PBEsol predicts that cubic TeZn has a unit cell volume (8 atoms) of 223.2 Å³.
PET-OMat-S (machine-learned potential) predicts that Mn3ZnTe4 [P-43m] has a unit-cell volume of 253.2 Å³ and a number of formula units Z of 1.
MACE-MPA-0 (machine-learned potential) predicts that Fe$_2$Ir$_3$RhTa$_2$ [Fmmm] has a conventional cell volume of 460.8 Å³, a number of formula units Z of 4 and a volume per atom of 14.40 Å³.
r2SCAN+U+rVV10 predicts that CoF$_3$O$_2$Sn$_2$ [P2$_1$/c] has a cell volume V (Z = 8) of 958.1 Å³ and a volume per atom of 14.97 Å³.
PBE0 gives dolomite-type B$_2$MgO$_6$Sn a conventional cell volume (hexagonal axes) of 287.4 Å³ and a number of formula units Z of 3.
vdW-DF-cx gives PdTe [R$\bar{3}$m] a conventional cell volume (hexagonal axes, Z = 6) of 267.5 Å³ and a volume per atom of 22.29 Å³.
PET-MAD-S 1.6 (machine-learned potential) gives NaRhTe$_2$ [R$\bar{3}$m] a volume of the conventional unit cell (hexagonal axes, Z = 3) of 300.9 Å³.
r2SCAN predicts that Bi$_2$KLi$_3$ [P6$_3$/mmc] has a cell volume of 329.8 Å³ and a number of formula units Z of 2.
r2SCAN predicts that BF$_6$Na$_3$ [C2/m] has a volume of the conventional unit cell of 508.4 Å³ and a number of atoms in the cell of 40.
PBEsol predicts that Mg$_3$Zr$_4$ [P6$_3$/m] has a unit-cell volume of 307.9 Å³ and a number of formula units Z of 2.
r2SCAN0 predicts that alpha-BeH2 [Ibam] has a conventional cell volume (Z = 12) of 279.4 Å³.
PET-OMAD-S (machine-learned potential) gives theta-Al$_2$O$_3$ [C2/m] a conventional cell volume (20 atoms) of 188.7 Å³ and a volume per atom of 9.436 Å³.
PBE gives AgLi$_2$ [R3m] a unit-cell volume (hexagonal axes, 9 atoms) of 158.3 Å³.
PBE+D3 predicts that BaFI [F$\bar{4}$3m] has a unit-cell volume of 439.2 Å³, a number of atoms in the cell of 12 and a volume per atom of 36.60 Å³.
r2SCAN gives Pb4C3Ge [P-43m] a unit-cell volume of 174.0 Å³, a number of formula units Z of 1 and a volume per atom of 21.75 Å³.
r2SCAN gives ZrCoSn [P-62m] a unit-cell volume of 158.8 Å³, a number of formula units Z of 3 and a volume per atom of 17.64 Å³.